Simulation summary

We ran r2SCAN+rVV10 on Bi1 La4 N2 Sb2 (#12) and found that its mean La Bader volume is 23.1 Å³, its mean Bi Bader volume is 38.3 Å³, its mean Sb Bader volume is 45.0 Å³ and its mean N Bader volume is 17.1 Å³.
We ran r2SCAN+rVV10 on magnesium telluride (#181) and found that its ε(0) is 14.9. When MgTe (β, wurtzite, P63mc) is measured, the static permittivity is 6.1.
We ran HSE06 on a neutral palladium vacancy (14-fold site) in Cu4 La1 Pd8 (#12) (26 atoms per supercell) and found that its DOS near EF (about ±0.4 eV) is 0.306 states/eV per atom.
We ran r2SCAN+rVV10 on MnAl2Te4 (I-4) and found that its VBM-referenced center of mass of the occupied Te 5p partial DOS is -2.17 eV.